Computed values

Crystal & Space group & Method & Unit cell volume [Å³] & Number of atoms in the cell & Volume per atom [Å³] \\
\hline
Mo & Im3̄m & AM05 & 30.65 & 2 & 15.32 \\